KNi2TeSe in I4mm; r2SCAN meta-GGA (remark: the magnetic order is undecided); net magnetic moment per f.u.: 1.79 Bohr magnetons
Fe3(PO4)2·8H2O in C2/m; r2SCAN+U+rVV10; magnetic moment: 4.00 μB per formula unit
LaGdUO6 in C2/m; r2SCAN meta-GGA; net moment per formula unit: 0.00 μB
YbGa4 in C2/m; r2SCAN meta-GGA; magnetic moment per formula unit: 0.00 μB
KLuMg6S8 in R-3m; HSE06 hybrid DFT; net moment: 0.00 μB/formula unit
KTlTi2S4 in R-3m; r2SCAN meta-GGA (remark: the magnetic order is undecided); magnetic moment per formula unit: 0.00 μB
CdI2-type TiTe2; revTPSS; M_tot: 0.00 μB per formula unit
BeB3N4 in P-43m; r2SCAN meta-GGA; magnetic moment: 0.00 μB per formula unit
GdPt2Si2 in P4/nmm; r2SCAN meta-GGA; magnetic moment: 0.00 μB per formula unit
Sm2YCuO5 in P2_1/m; r2SCAN meta-GGA (remark: 4f moments left out); total magnetic moment: 0.00 μB per formula unit
KAg in Pm-3m; r2SCAN meta-GGA; magnetic moment: 0.00 μB/formula unit
MgTiB2O6 in C2/c; r2SCAN+U; magnetic moment: 0.00 μB/formula unit